Simulation summary

HSE06 + spin-orbit coupling gives holes in Mg14CdZnO16 in Pmmm a Seebeck coefficient at 900 K (doping 1e+18 per cm³) of 619 μV/K, a Seebeck coefficient at 900 K (doping 1e+19 per cm³) of 420 μV/K, a Seebeck coefficient at 900 K (doping 1e+20 per cm³) of 222 μV/K and a Seebeck coefficient at 900 K (doping 1e+21 per cm³) of 43 μV/K.

r²SCAN + spin-orbit coupling gives valence-band holes in NH4LaS2O8 in P2_1/m (remark: The holes are so heavy that they may hop rather than move in bands, which the calculation assumes) a Seebeck coefficient at 900 K (doping 1e+18 per cm³) of 890 μV/K, a Seebeck coefficient at 900 K (doping 1e+19 per cm³) of 692 μV/K, a Seebeck coefficient at 900 K (doping 1e+20 per cm³) of 494 μV/K and a Seebeck coefficient at 900 K (doping 1e+21 per cm³) of 296 μV/K.

HSE06 + spin-orbit coupling gives n-type carriers in Ta2Bi4O11 in P-1 a Seebeck coefficient at 900 K (doping 1e+18 per cm³) of -751 μV/K, a Seebeck coefficient at 900 K (doping 1e+19 per cm³) of -552 μV/K, a Seebeck coefficient at 900 K (doping 1e+20 per cm³) of -354 μV/K and a Seebeck coefficient at 900 K (doping 1e+21 per cm³) of -161 μV/K.

r²SCAN + spin-orbit coupling gives electrons in CH3CsN2O in P212121 a Seebeck coefficient at 900 K (doping 1e+18 per cm³) of -633 μV/K, a Seebeck coefficient at 900 K (doping 1e+19 per cm³) of -436 μV/K, a Seebeck coefficient at 900 K (doping 1e+20 per cm³) of -246 μV/K and a Seebeck coefficient at 900 K (doping 1e+21 per cm³) of -99 μV/K.

r²SCAN + spin-orbit coupling predicts that n-type carriers in YOF in Fddd has a Seebeck coefficient at 900 K (doping 1e+18 per cm³) of -567 μV/K, a Seebeck coefficient at 900 K (doping 1e+19 per cm³) of -370 μV/K, a Seebeck coefficient at 900 K (doping 1e+20 per cm³) of -184 μV/K and a Seebeck coefficient at 900 K (doping 1e+21 per cm³) of -69 μV/K.

r²SCAN + spin-orbit coupling predicts that holes in CsTbS2 in R-3m has a Seebeck coefficient at 900 K (doping 1e+18 per cm³) of 755 μV/K, a Seebeck coefficient at 900 K (doping 1e+19 per cm³) of 557 μV/K, a Seebeck coefficient at 900 K (doping 1e+20 per cm³) of 363 μV/K and a Seebeck coefficient at 900 K (doping 1e+21 per cm³) of 194 μV/K.

HSE06 + spin-orbit coupling predicts that holes in C2H6KN4O4P in Fdd2 (remark: The holes are so heavy that they may hop rather than move in bands, which the calculation assumes) has a Seebeck coefficient at 900 K (doping 1e+18 per cm³) of 830 μV/K, a Seebeck coefficient at 900 K (doping 1e+19 per cm³) of 631 μV/K, a Seebeck coefficient at 900 K (doping 1e+20 per cm³) of 433 μV/K and a Seebeck coefficient at 900 K (doping 1e+21 per cm³) of 232 μV/K.

r²SCAN + spin-orbit coupling gives n-type carriers in Ac2O3 in P-3m1 a Seebeck coefficient at 900 K (doping 1e+18 per cm³) of -677 μV/K, a Seebeck coefficient at 900 K (doping 1e+19 per cm³) of -481 μV/K, a Seebeck coefficient at 900 K (doping 1e+20 per cm³) of -306 μV/K and a Seebeck coefficient at 900 K (doping 1e+21 per cm³) of -170 μV/K.

HSE06 + spin-orbit coupling gives electrons in AgTaO(SeO3)2 in Cmcm a Seebeck coefficient at 900 K (doping 1e+18 per cm³) of -754 μV/K, a Seebeck coefficient at 900 K (doping 1e+19 per cm³) of -556 μV/K, a Seebeck coefficient at 900 K (doping 1e+20 per cm³) of -358 μV/K and a Seebeck coefficient at 900 K (doping 1e+21 per cm³) of -169 μV/K.

r²SCAN + spin-orbit coupling predicts that valence-band holes in MoO2Br2 in Cc (remark: The undoped crystal's own electrons and holes change the coefficient by 10 μV/K or more up to 10¹⁸ per cm³ at 900 K, and the second set's often at heavier doping and lower temperature too. Those values hang on the gap, and on giving electrons and holes the same relaxation time. r2SCAN usually makes a gap too narrow. HSE06 gives these bands a gap of 1.98 eV) has a Seebeck coefficient at 900 K (doping 1e+18 per cm³) of 752 μV/K, a Seebeck coefficient at 900 K (doping 1e+19 per cm³) of 566 μV/K, a Seebeck coefficient at 900 K (doping 1e+20 per cm³) of 369 μV/K and a Seebeck coefficient at 900 K (doping 1e+21 per cm³) of 180 μV/K.

HSE06 + spin-orbit coupling predicts that electrons in SnP2S6 in R3 has a Seebeck coefficient at 900 K (doping 1e+18 per cm³) of -671 μV/K, a Seebeck coefficient at 900 K (doping 1e+19 per cm³) of -474 μV/K, a Seebeck coefficient at 900 K (doping 1e+20 per cm³) of -288 μV/K and a Seebeck coefficient at 900 K (doping 1e+21 per cm³) of -128 μV/K.

HSE06 + spin-orbit coupling gives valence-band holes in TaAs in I4_1md a Seebeck coefficient at 900 K (doping 1e+18 per cm³) of -21 μV/K, a Seebeck coefficient at 900 K (doping 1e+19 per cm³) of -18 μV/K, a Seebeck coefficient at 900 K (doping 1e+20 per cm³) of 10 μV/K and a Seebeck coefficient at 900 K (doping 1e+21 per cm³) of 61 μV/K.

HSE06 + spin-orbit coupling predicts that n-type carriers in Bi2GeSe4 in R3m has a Seebeck coefficient at 900 K (doping 1e+18 per cm³) of 1 μV/K, a Seebeck coefficient at 900 K (doping 1e+19 per cm³) of -9 μV/K, a Seebeck coefficient at 900 K (doping 1e+20 per cm³) of -83 μV/K and a Seebeck coefficient at 900 K (doping 1e+21 per cm³) of -90 μV/K.

r²SCAN + spin-orbit coupling predicts that electrons in CuAlGeS4 in I-4 has a Seebeck coefficient at 900 K (doping 1e+18 per cm³) of -693 μV/K, a Seebeck coefficient at 900 K (doping 1e+19 per cm³) of -496 μV/K, a Seebeck coefficient at 900 K (doping 1e+20 per cm³) of -305 μV/K and a Seebeck coefficient at 900 K (doping 1e+21 per cm³) of -146 μV/K.

HSE06 + spin-orbit coupling gives electrons in alpha-TiNBr in Pmmn a Seebeck coefficient at 900 K (doping 1e+18 per cm³) of -582 μV/K, a Seebeck coefficient at 900 K (doping 1e+19 per cm³) of -384 μV/K, a Seebeck coefficient at 900 K (doping 1e+20 per cm³) of -187 μV/K and a Seebeck coefficient at 900 K (doping 1e+21 per cm³) of -39 μV/K.